DFT results

formula & space group & case & method & remark & result \\
\hline
Ba5P4 & Cmce, No. 64 & - & r2SCAN+rVV10 and r2SCAN & - & frequency of the most intense Raman mode 70 cm^-1; area fraction of the most intense Raman line in per cent 44; absolute Raman efficiency of the dominant peak 3400 ×10⁻⁹ per cm per sr; total Raman efficiency S_tot 7700 ×10⁻⁹ per cm per sr; mean optical dielectric constant 8.30 \\
Hf2MnCo3 & R-3m, No. 166 & biaxially strained by -1.5% in the (0001) plane, cell otherwise fixed & PBEsol+DMFT & - & largest persistent d-electron local moment in the paramagnet 1.474 Bohr magnetons; largest equal-time local magnetic moment of any d shell 2.400 Bohr magnetons; quasiparticle mass renormalisation 2.103 \\
Lu3ZrRu4 & C2/m & - & BEEF-vdW & - & N(E) within ~0.4 eV of E_F 0.764 states/eV per atom \\
a-ZnO-SnO2-In2O3 (molar ratio 74.5:19.1:6.4) & - & - & r2SCAN+rVV10 & a learned potential made the glass; this method failed its lab check; its conductivities tend to be low & thermal conductivity (Allen-Feldman, 300 K) 0.802 W m⁻¹ K⁻¹; thermal diffusivity D at room temperature 0.300 mm²/s \\
Mg3Si2As4 & C2/c & - & r2SCAN shifted to the HSE06 gap & - & calculated absorption onset relative to the band gap 0.60 eV; direct absorption edge (α = 10 μm⁻¹) 2.19 eV; direct absorption coefficient at 589 nm 8.0 per μm; ideal solar cell efficiency η (thickness L = 0.5 μm, direct absorption) 18.7 % \\
platinum(II) sulfate & P42/m, No. 84 & at 300 kelvin & r2SCAN & - & wavenumber below which modes carry 50% of the heat in a polycrystal with 100 nm grains 86 cm^-1; wavenumber below which modes carry 90% of the heat in a polycrystal with 100 nm grains 182 cm^-1 \\
Sr2Ni3PtGe4 & P-4m2, No. 115 & - & r2SCAN & - & ρλ along the worst axis 35.1 ×10⁻¹⁶ Ω m² \\
Cs3Sn2Cl7 & I4/mmm, No. 139 & - & HSE06 & - & calculated band gap E_g 1.74 eV \\
Ba6PtAg & P-31c, No. 163 & - & r2SCAN & - & 11 component of the elastic stiffness tensor in Voigt notation 22.5 GPa; 12 component of the elastic stiffness tensor in Voigt notation 8.1 GPa; 13 component of the elastic stiffness tensor in Voigt notation 6.9 GPa; 33 component of the elastic stiffness tensor in Voigt notation 25.4 GPa; 44 component of the elastic stiffness tensor in Voigt notation 5.2 GPa; 15 component of the elastic stiffness tensor in Voigt notation -1.6 GPa \\
Cd2TeS & P-4m2, No. 115 & - & r2SCAN+SOC & The undoped crystal's own electrons and holes change the coefficient by 10 μV/K or more up to 10¹⁸ per cm³ at 900 K, and the second set's often at heavier doping and lower temperature too. Those values hang on the gap, and on giving electrons and holes the same relaxation time. r2SCAN usually makes a gap too narrow. HSE06 gives these bands a gap of 1.15 eV & intrinsic Seebeck coefficient along the a axis at 600 K -384 μV K⁻¹; intrinsic Seebeck coefficient along the a axis at 900 K -259 μV K⁻¹; intrinsic c-axis thermopower at 600 K -566 μV K⁻¹; intrinsic c-axis thermopower at 900 K -396 μV K⁻¹ \\
Ba2In2Sn5 & P4/mmm, No. 123 & - & r2SCAN & - & mean Bader atomic volume of barium 28.3 Å^3; mean Bader atomic volume of indium 29.2 Å^3; mean Bader atomic volume of tin 33.0 Å^3 \\
NaCoFeF6 & P-31c, No. 163 & - & r2SCAN+U & - & E_above_hull 17 meV/atom; density ρ 3.63 g/cm^3 \\
MgCdGe2As4 & I-4, No. 82 & H interstitial (H_i) & r2SCAN+rVV10 with HSE06 band edges & - & (1+/1-) thermodynamic transition level above the valence band edge 0.88 eV; (1+/1-) thermodynamic transition level below the conduction band edge 0.23 eV \\
La4IrO7 & C2/m & at 2 GPa & r2SCAN & - & N(E) within ~0.4 eV of E_F 0.209 states/eV per atom \\
Rb2PoI6 & I4/m, No. 87 & - & r2SCAN & - & conduction-band effective mass 0.53 m₀ \\
NbVGaC & P-3m1, No. 164 & - & r2SCAN & - & perceptual lightness L* 76; CIELAB a* -1; CIELAB b* 0.00; CIELAB chroma 1 \\
Ti2CuAl9 & P-3m1, No. 164 & - & r2SCAN & - & calculated band gap E_g 0.00 eV \\
a-O60Al40 & - & H interstitial (H_i), avg. over sites & r2SCAN & the same calculation in HSE06 failed its lab check; a learned potential made the glass & (1+/0) thermodynamic transition level above the valence band edge 4.44 eV; (0/1-) thermodynamic transition level above the valence band edge 1.45 eV; (1+/1-) thermodynamic transition level above the valence band edge 2.95 eV \\
Co2MnSc6O12 & I41/amd, No. 141 & - & r2SCAN+U+rVV10 & - & bulk modulus 166 GPa \\
Ta5Mn(110) & P4/mmm, No. 123 & Ta5Mn-terminated, with Ta5Mn beneath & r2SCAN & - & mean in-plane tensile surface stress 3.5 N/m \\
lithium nitridoferrate(II) & Immm, No. 71 & - & SOGGA & doubtful: this method may have relaxed the cell to another structure than the given one & calculated band gap E_g 0.00 eV \\
CaZn2 & P63/mmc, No. 194 & Mo in dilute solid solution & r2SCAN & it replaces Zn; with a chemical potential of -0.34 eV for the replaced atom & solution energy E_sol (elemental solute reference) 1.61 eV \\
Li2Be2PAs & P4mm, No. 99 & - & M06-2X & - & calculated min. direct gap 4.107 eV \\
Ba2Zn4Al2SiGe & Amm2, No. 38 & uniaxial strain ε = -0.75% along [001] & LDA & - & mean atomic volume 20.2 A^3/atom \\